Computed values

At the HSE06 + spin-orbit coupling level, valence-band holes in zinc-blende indium(III) phosphide shows a peak τ-scaled power factor σS²/τ at 300 K under the constraint abs(S) ≥ 100 μV K⁻¹ of 12 ×10¹⁰ W/(m K² s).